Computed values

Within r2SCAN+rVV10, CuC4ONH7Cl [C2/m] is found to have an isochoric heat capacity C_V at T = 50 K of 42 J/(mol K), an isochoric heat capacity C_V at T = 100 K of 80 J/(mol K), an isochoric heat capacity C_V at T = 200 K of 128 J/(mol K), an isochoric heat capacity C_V at T = 298 K of 159 J/(mol K), an isochoric heat capacity C_V at T = 600 K of 236 J/(mol K) and an isochoric heat capacity C_V at T = 1000 K of 291 J/(mol K).